amorphous Zr84Ti16 oxide by r²SCAN+rVV10 (remark: a learned potential made the glass; this method failed its lab check; its conductivities tend to be low) -> Allen–Feldman thermal conductivity κAF at T = 600 K 1.25 W/(m·K)